First-principles data

formula	symmetry	method	spin-Hall conductivity (SHC) at the HSE06 level [ħ/e S/cm]	HSE06 spin Hall conductivity with spin polarization parallel to the spin current [ħ/e S/cm]
SbTeS	C2/m	HSE06, intrinsic part, bands filled at 300 K	-2	4